| Compound | Space group | Theory | Result |
|---|---|---|---|
| Heusler Co<sub>2</sub>GaMn | Fm-3m | AM05 | conventional cell volume 178.1 Å³; number of atoms in the cell 16 |
| Ag<sub>2</sub>BaSe<sub>4</sub>Si | I-42m | HSE | unit cell volume 424.2 Å³; number of atoms in the cell 16; volume per atom 26.51 Å³ |
| C<sub>18</sub>H<sub>8</sub>O<sub>4</sub> | P2<sub>1</sub>/c | SevenNet-0+D3(BJ) (machine-learned potential) | unit cell volume 1154 Å³; number of atoms in the cell 120 |
| NTi<sub>6</sub> | P-31m | GFN1-xTB (tight binding) | volume of the conventional unit cell 109.5 Å³; number of formula units Z 1; volume per atom 15.64 Å³ |
| AgCuSn<sub>2</sub> | P-3m1 | GGA-PBEsol | volume of the conventional unit cell (Z = 1) 81.46 Å³ |
| AgLa2O4 | I4/mmm | r²SCAN | volume of the unit cell (Z = 2) 213.5 Å³; volume per atom 15.25 Å³ |
| ZnAs (zinc monoarsenide) | Pbca | BLYP+D3 | unit cell volume (16 atoms) 325.6 Å³ |
| PbTiO<sub>3</sub> (PTO) | Amm2 | MACE-MPA-0 (machine-learned potential) | conventional cell volume (10 atoms) 131.1 Å³ |